First-principles data

Calculations on Y6AsPSe4 (C2/m) with HSE yield a volume of the unit cell (24 atoms) of 567.8 Å³.

With PET-OMat-S (machine-learned potential), we obtain for In3GaBi4 (I-42m) a volume of the unit cell of 620.0 Å³ and a number of formula units Z of 2.

With HSE, we obtain for Ag3AuCd2O8 (P-1) a volume of the unit cell (Z = 1) of 175.3 Å³.

With r2SCAN+rVV10, we obtain for ThRh2Ge2 (I4/mmm) a volume of the unit cell (Z = 2) of 179.3 Å³.

With GGA-PBE, we obtain for L12 PdCu3 (Pm-3m) a volume of the unit cell of 51.58 Å³ and a number of formula units Z of 1.

Calculations on Ti3Ga2N2 (P-3m1) with r²SCAN yield a volume of the unit cell (14 atoms) of 178.6 Å³.

With rev-vdW-DF2, we obtain for Li5PSe4Cl2 (Cm) a volume of the unit cell (Z = 2) of 530.2 Å³.

With optB86b-vdW, we obtain for TaWTe2S2 (R-3m) a volume of the unit cell (hexagonal axes) of 793.4 Å³ and a number of atoms in the cell of 36.

With PET-MAD-S 1.6 (machine-learned potential), we obtain for Mg3CdHg5Zn3S12 (P31m) a volume of the unit cell (Z = 1) of 563.7 Å³ and a volume per atom of 23.49 Å³.

With SevenNet-0+D3(BJ) (machine-learned potential), we obtain for GaAsO3 (R3m) a volume of the unit cell (hexagonal axes) of 189.9 Å³ and a number of formula units Z of 3.

With SCAN+rVV10, we obtain for ordered CdS0.25Se0.5Te0.25 (I-42m) a volume of the unit cell (16 atoms) of 461.8 Å³.

With r²SCAN, we obtain for ordered MgS0.25Se0.75 (Pm-3m) a volume of the unit cell (8 atoms) of 157.5 Å³.

Calculations on Mo3OsPt2 (Pmma) with r²SCAN yield a volume of the unit cell of 180.2 Å³, a number of formula units Z of 2 and a volume per atom of 15.02 Å³.

Calculations on NH4At (P-43m) with r²SCAN yield a volume of the unit cell (6 atoms) of 87.34 Å³.

Calculations on Al5Ge (Cmmm) with SG4 yield a volume of the unit cell of 196.9 Å³ and a number of formula units Z of 2.

With r2SCAN+SOC, we obtain for W2TaMo3 (Cmm2) a volume of the unit cell of 192.9 Å³, a number of formula units Z of 2 and a volume per atom of 16.08 Å³.